DFT results

Sr4Cu4ScAl3N4 in I4mm by HSE06 → conventional cell volume 576.9 Å³, number of atoms in the cell 32, volume per atom 18.03 Å³
KSbSe₂ in #166 by r²SCAN+rVV10 → unit-cell volume (hexagonal axes, 12 atoms) 345.6 Å³, volume per atom 28.80 Å³